Computed values

formula  space group  theory  width of the photon-energy range with hyperbolic dispersion [eV]  average interband dielectric loss factor ε″ over the 800–2500 nm band
SrAgIn₂  R3̄m  DFT (r2SCAN)  0.00  27
La2Pd4Sn3Bi  P-4m2  DFT (r2SCAN)  0.00  31